Calculated properties

[DFT-r2SCAN] CaZnAl (R-3m): volume = 20.3 Å³ per atom
[r2SCAN+rVV10] BaLaAuTe2S (Cmcm): electron mass (along a) = 0.33 m_e, electron mass (along c) = 0.67 m_e, electron mass (along b) = 0.69 m_e
[r2SCAN+U] Mn2Fe3Nb(PO4)6 (R3): bulk over shear modulus = 2.38, longitudinal sound speed = 7.74 km/s, transverse sound speed = 4.01 km/s, mean sound speed = 4.49 km/s, Debye temperature = 576 K, minimum lattice thermal conductivity = 1.6 W/(m K)
[r2SCAN+rVV10] (NH4)2NbCl6 (Fm-3m): other spins edge below the valence band top = 2.41 eV, other spins edge above the conduction band bottom = 0.47 eV
[PET-OMAD-S (machine-learned potential)] ordered GaAs0.2Sb0.8 (I-4m2): elastic constant C44 = 36.74 GPa, Poisson's ratio (Hill average) = 0.268, Vickers hardness (empirical estimate) = 4.220 GPa, longitudinal speed of sound in a polycrystal = 3.992 km/s, transverse speed of sound in a polycrystal = 2.246 km/s, elastic Debye temperature = 247.1 K
[DFT-r2SCAN] FeCo4Ga3 (P4/mmm): magnetic moment = 0.00 μB per atom
[r2SCAN with HSE06 band edges] crystalline Cr3W electrode on amorphous Al2O3, with 7 O/nm² at the interface (remark: a learned potential made the glass; doubtful): hole barrier = 3.513 eV
[r2SCAN+U] CrRhGeO6 (P42nm): bulk over shear modulus = 2.05, longitudinal sound speed = 8.18 km/s, transverse sound speed = 4.45 km/s, mean sound speed = 4.96 km/s, Debye temperature = 691 K, minimum lattice thermal conductivity = 2.1 W/(m K)
[r2SCAN+rVV10] Ga2Se2S (R3m) (remark: doubtful: the cells may differ in a second way, such as a distortion that only some of them made, so their differences needn't come from the stated change): hole mass (harmonic mean over directions) = 0.714 m_e, shear modulus (Hill average) = 21.43 GPa, Young's modulus (Hill average) = 54.64 GPa
[r2SCAN+rVV10] C9S (C2/m): magnetic moment = 0.00 μB per atom
[r2SCAN+rVV10] ZnFeAl2Te6 (P2): largest atomic moment = 3.15 μB, magnetisation = 0.00 T, size of the spin polarisation at Fermi level = 8 %, lead of parallel spins over the best other order = -28 meV per magnetic atom
[DFT-r2SCAN] BaAuGe3 (I4mm): electron phonon coupling lambda = 0.40, three lowest branches share of lambda = 22 %, superconducting temperature = 0.25 K, superconducting temperature anisotropic = 0.28 K, superconducting temperature by McMillan's formula = 0.30 K, superconducting temperature by Allen and Dynes formula = 0.30 K
[r2SCAN+rVV10] Na3Mg2UTe6 (C2/m) (remark: without LO-TO splitting): highest zone-center phonon = 206 cm⁻¹
[r2SCAN+rVV10 with HSE06 band edges] AgInGeTe4 (I-4), germanium-site aluminum (Al_Ge): transition level above valence band (0/-1) = 0.03 eV, transition level below conduction band (0/-1) = 1.32 eV
[r2SCAN+U] Rb5Ti2F12 (P1): magnetic moment = 0.05 μB per atom
[DFT-r2SCAN] Y3Mg3ZnAl2 (P-62m): absorption of a small sphere in water (400 to 700 nm) = 19 μm²/μm³, absorption of a small sphere in water (700 to 1350 nm) = 4.9 μm²/μm³
[r2SCAN+rVV10] La6AsSe2S3 (C2/m): daylight through a 10 nm film = 76 %, width of hyperbolic range = 0.00 eV, mean interband ε2 from 800 to 2500 nm = 11
[r2SCAN with HSE06's shift] amorphous Sb23Ge14As5S58 (remark: a learned potential made the glass): refractive index at 1550 nm = 2.566
[PET-MAD-S 1.6 (machine-learned potential)] Hf3TaCN3 (Immm): volume = 11.6 Å³ per atom
[r2SCAN+rVV10] ordered ZnTe0.25Se0.75 (I-42m): density = 5.47 g/cm³, energy above competing phases = 14 meV/atom, cohesive energy = 2.91 eV/atom
[LAK] Pd3FePt4 (P4/mmm): density of states within about 0.2 eV of the Fermi level = 0.891 states/eV per atom, spin polarisation near the Fermi level = -47.34 %, largest spin moment on one atom = 3.394 μB
[DFT-r2SCAN] Sr2Cu(PO4)2 (C2/m): rms displacement at 298 K (Sr, a) = 0.085 Å, rms displacement at 298 K (Sr, b) = 0.095 Å, rms displacement at 298 K (Sr, c) = 0.090 Å, rms displacement at 298 K (Cu, a) = 0.080 Å, rms displacement at 298 K (Cu, b) = 0.071 Å, rms displacement at 298 K (Cu, c) = 0.097 Å
[r2SCAN+rVV10] Ca5MnSe6 (C2/m): volume = 24.8 Å³ per atom
[DFT-r2SCAN] Y2Rh2Au (P4/mbm): formation energy = -0.83 eV per atom
[DFT-PBEsol] Ca2RuCuO6 (R3) (remark: doubtful): largest spin moment on one atom = 1.120 μB
[DFT-HSE06] BGO (Bi4Ge3O12): theoretical least direct gap = 5.04 eV, density = 6.94 g/cm³, energy above competing phases = -35 meV/atom; vs experiment: band gap = 4.1 eV (eulytite, 298 K, approximate value), density = 7.13 g/cm³ (cubic)
[DFT-r2SCAN] CoPb (P4/nmm): formation energy = 0.03 eV per atom
[DFT-PBEsol] MnTiVO4 (Cm), -0.8% biaxial strain in the (010) plane: volume = 10.1 Å³ per atom
[DFT-r2SCAN] VFe4AlSi2 (R-3m): rms displacement along one axis at 298 K (V) = 0.052 Å, rms displacement along one axis at 298 K (Fe) = 0.050 Å, rms displacement along one axis at 298 K (Al) = 0.056 Å, rms displacement along one axis at 298 K (Si) = 0.057 Å
[DFT-r2SCAN] ordered Ba0.5Sr0.5O2 (C2/m), 1/1 superlattice: formation energy = -2.13 eV per atom
[DFT-PBEsol] PuZn2 (P6/mmm): elastic constant C12 = 58.42 GPa, elastic constant C13 = 43.98 GPa, elastic constant C33 = 121.4 GPa, elastic constant C44 = 48.14 GPa, Poisson's ratio (Hill average) = 0.244, longitudinal speed of sound in a polycrystal = 3.562 km/s
[HSE06 + spin-orbit coupling] Ba2Sr3CaMg2Si4O16 (Pm), electrons: Seebeck coefficient at 600 K (doping 1e+18 per cm³) = -472 μV/K, Seebeck coefficient at 600 K (doping 1e+19 per cm³) = -278 μV/K, Seebeck coefficient at 600 K (doping 1e+20 per cm³) = -114 μV/K